Computed values

formula & symmetry & method & unit cell volume [Å³] & number of formula units Z \\
\hline
CaTaB4C4 & P4/m, tetragonal & DFT (PBEsol) & 89.54 & 1 \\